| Compound | Space group | Method | Result |
|---|---|---|---|
| orthorhombic Ga2 O5 Sr2 | Pbca | r²SCANh | cell volume V (72 atoms) 1025 Å³; volume per atom 14.24 Å³ |
| orthorhombic Au6 Zn5 Zr1 | Cmmm | DFT (r2SCAN) | unit cell volume 395.5 Å³; number of formula units Z 2 |